Simulation summary

[vdW-DF3-opt2] Ni3Ta (P2_1/m): total spin moment = 0.00 μB per formula unit
[r²SCAN+U] RhPt2CuO6 (Cmmm): total spin moment = 1.62 μB per formula unit
[r²SCAN+rVV10] C6H18Cl2N18NiO4 (P3): total spin moment = 2.00 μB per formula unit
[DFT-r2SCAN] Ir3RuY2 (R-3m): total spin moment = 0.84 μB per formula unit
[DFT-r2SCAN] HBO (Pca2_1): total spin moment = 0.00 μB per formula unit
[DFT-r2SCAN] Li2UTi2S6 (C2/m): total spin moment = 4.00 μB per formula unit
[DFT-r2SCAN] La2Co4Ge3Sb (P4mm) (remark: the magnetic order is undecided): total spin moment = 0.00 μB per formula unit
[DFT-r2SCAN] Ti2NiRh (P4/mmm): total spin moment = 0.00 μB per formula unit